Computed values

Calculations on Ba2ZnSi2O7 (C2/c) with r2SCAN yield a heat capacity at 50 K and constant volume of 48 J/(mol K), a heat capacity at 100 K and constant volume of 107 J/(mol K), a heat capacity at 200 K and constant volume of 175 J/(mol K), a heat capacity at 298 K and constant volume of 216 J/(mol K), a heat capacity at 600 K and constant volume of 269 J/(mol K) and a heat capacity at 1000 K and constant volume of 287 J/(mol K).
Calculations on cubic Cs2PdF6 (Fm-3m) with r2SCAN yield a heat capacity at 50 K and constant volume of 76.5 J/(mol K), a heat capacity at 100 K and constant volume of 121.5 J/(mol K), a heat capacity at 200 K and constant volume of 170.1 J/(mol K), a heat capacity at 298 K and constant volume of 192.6 J/(mol K), a heat capacity at 600 K and constant volume of 215.1 J/(mol K) and a heat capacity at 1000 K and constant volume of 220.5 J/(mol K).
With r2SCAN, we obtain for cubic LaIn3 (Pm-3m) a heat capacity at 50 K and constant volume of 59.2 J/(mol K), a heat capacity at 100 K and constant volume of 86.0 J/(mol K), a heat capacity at 200 K and constant volume of 96.0 J/(mol K), a heat capacity at 298 K and constant volume of 98.0 J/(mol K), a heat capacity at 600 K and constant volume of 99.2 J/(mol K) and a heat capacity at 1000 K and constant volume of 99.6 J/(mol K).
Calculations on Zn2SnS4 (I-42m) with r2SCAN yield a heat capacity at 50 K and constant volume of 44.8 J/(mol K), a heat capacity at 100 K and constant volume of 92.4 J/(mol K), a heat capacity at 200 K and constant volume of 141.4 J/(mol K), a heat capacity at 298 K and constant volume of 157.5 J/(mol K), a heat capacity at 600 K and constant volume of 170.1 J/(mol K) and a heat capacity at 1000 K and constant volume of 172.9 J/(mol K).
With r2SCAN+rVV10, we obtain for monoclinic C14H10Li2O6 (P21/c) a heat capacity at 50 K and constant volume of 54 J/(mol K), a heat capacity at 100 K and constant volume of 118 J/(mol K), a heat capacity at 200 K and constant volume of 230 J/(mol K), a heat capacity at 298 K and constant volume of 330 J/(mol K), a heat capacity at 600 K and constant volume of 531 J/(mol K) and a heat capacity at 1000 K and constant volume of 646 J/(mol K).
Calculations on monoclinic GdMoO4Cl (C2/m) with r2SCAN yield a heat capacity at 50 K and constant volume of 36.4 J/(mol K), a heat capacity at 100 K and constant volume of 79.1 J/(mol K), a heat capacity at 200 K and constant volume of 119.7 J/(mol K), a heat capacity at 298 K and constant volume of 137.9 J/(mol K), a heat capacity at 600 K and constant volume of 161.7 J/(mol K) and a heat capacity at 1000 K and constant volume of 169.4 J/(mol K).
With r2SCAN, we obtain for monoclinic cesium hydrogen sulfate (CsHSO4) a heat capacity at 50 K and constant volume of 46.9 J/(mol K), a heat capacity at 100 K and constant volume of 66.5 J/(mol K), a heat capacity at 200 K and constant volume of 88.2 J/(mol K), a heat capacity at 298 K and constant volume of 106.4 J/(mol K), a heat capacity at 600 K and constant volume of 140.7 J/(mol K) and a heat capacity at 1000 K and constant volume of 157.5 J/(mol K).
Calculations on monoclinic C2H6N4O (P21/c) with r2SCAN+rVV10 yield a heat capacity at 50 K and constant volume of 29 J/(mol K), a heat capacity at 100 K and constant volume of 62 J/(mol K), a heat capacity at 200 K and constant volume of 107 J/(mol K), a heat capacity at 298 K and constant volume of 136 J/(mol K), a heat capacity at 600 K and constant volume of 200 J/(mol K) and a heat capacity at 1000 K and constant volume of 247 J/(mol K).
Calculations on brownmillerite-type Sr2MnAlO5 with r2SCAN+U yield a heat capacity at 50 K and constant volume of 27.9 J/(mol K), a heat capacity at 100 K and constant volume of 76.5 J/(mol K), a heat capacity at 200 K and constant volume of 142.2 J/(mol K), a heat capacity at 298 K and constant volume of 174.6 J/(mol K), a heat capacity at 600 K and constant volume of 208.8 J/(mol K) and a heat capacity at 1000 K and constant volume of 218.7 J/(mol K).
With r2SCAN+U, we obtain for rhombohedral Bi2NiGeO6 (R3) a heat capacity at 50 K and constant volume of 40 J/(mol K), a heat capacity at 100 K and constant volume of 90 J/(mol K), a heat capacity at 200 K and constant volume of 164 J/(mol K), a heat capacity at 298 K and constant volume of 201 J/(mol K), a heat capacity at 600 K and constant volume of 235 J/(mol K) and a heat capacity at 1000 K and constant volume of 244 J/(mol K).
Calculations on trigonal SrPdTeO6 (P312) with r2SCAN yield a heat capacity at 50 K and constant volume of 27.0 J/(mol K), a heat capacity at 100 K and constant volume of 66.6 J/(mol K), a heat capacity at 200 K and constant volume of 127.8 J/(mol K), a heat capacity at 298 K and constant volume of 165.6 J/(mol K), a heat capacity at 600 K and constant volume of 206.1 J/(mol K) and a heat capacity at 1000 K and constant volume of 217.8 J/(mol K).
Calculations on triclinic SrAl2(P2O7)2 (P-1) with r2SCAN yield a heat capacity at 50 K and constant volume of 38 J/(mol K), a heat capacity at 100 K and constant volume of 109 J/(mol K), a heat capacity at 200 K and constant volume of 237 J/(mol K), a heat capacity at 298 K and constant volume of 321 J/(mol K), a heat capacity at 600 K and constant volume of 443 J/(mol K) and a heat capacity at 1000 K and constant volume of 489 J/(mol K).
With r2SCAN, we obtain for tetragonal KNa2CuO2 (I4mm) a heat capacity at 50 K and constant volume of 37.8 J/(mol K), a heat capacity at 100 K and constant volume of 80.4 J/(mol K), a heat capacity at 200 K and constant volume of 117.0 J/(mol K), a heat capacity at 298 K and constant volume of 131.4 J/(mol K), a heat capacity at 600 K and constant volume of 144.0 J/(mol K) and a heat capacity at 1000 K and constant volume of 147.6 J/(mol K).
Calculations on Ca3C3Se (P-6m2) with r2SCAN yield a heat capacity at 50 K and constant volume of 34.3 J/(mol K), a heat capacity at 100 K and constant volume of 82.6 J/(mol K), a heat capacity at 200 K and constant volume of 122.5 J/(mol K), a heat capacity at 298 K and constant volume of 137.9 J/(mol K), a heat capacity at 600 K and constant volume of 158.9 J/(mol K) and a heat capacity at 1000 K and constant volume of 167.3 J/(mol K).
Calculations on monoclinic Ca3WO6 (tricalcium tungstate) (P21/c) with r2SCAN yield a heat capacity at 50 K and constant volume of 30 J/(mol K), a heat capacity at 100 K and constant volume of 84 J/(mol K), a heat capacity at 200 K and constant volume of 159 J/(mol K), a heat capacity at 298 K and constant volume of 196 J/(mol K), a heat capacity at 600 K and constant volume of 233 J/(mol K) and a heat capacity at 1000 K and constant volume of 243 J/(mol K).
Calculations on smithsonite (zinc carbonate) (ZnCO3) (R-3c) with r2SCAN yield a heat capacity at 50 K and constant volume of 10.0 J/(mol K), a heat capacity at 100 K and constant volume of 34.0 J/(mol K), a heat capacity at 200 K and constant volume of 62.0 J/(mol K), a heat capacity at 298 K and constant volume of 77.5 J/(mol K), a heat capacity at 600 K and constant volume of 103.0 J/(mol K) and a heat capacity at 1000 K and constant volume of 115.0 J/(mol K). As measured, ZnCO3 (R-3c) has a heat capacity of 80.1 J/(mol K) (298.15 K).